{"compound": "Zr2ON2", "space_group": "Pnma", "method": "DFT-r2SCAN", "hole effective mass along the c axis [m0]": 0.37, "hole effective mass along the a axis [m0]": 0.62, "hole effective mass along [010] [m0]": 3.4}
{"compound": "CsScCrCl₆ (cesium scandium chromium chloride)", "space_group": "C2, no. 5", "method": "r²SCAN+U+rVV10", "valence-band hole effective mass at an angle of 13° to a [m0]": 41, "hole effective mass along [010] [m0]": 46}
{"compound": "CuInI₄ (copper indium iodide)", "space_group": "I4̄, no. 82", "method": "r²SCAN+rVV10", "basal-plane hole effective mass [m0]": 1.9, "hole effective mass along the c axis [m0]": 1.8}
{"compound": "YAgSe₂ (yttrium silver selenide)", "space_group": "P2₁2₁2₁, no. 19", "method": "DFT-r2SCAN", "hole effective mass along [010] [m0]": 0.46, "hole effective mass along the c axis [m0]": 0.61, "hole effective mass along the a axis [m0]": 0.85}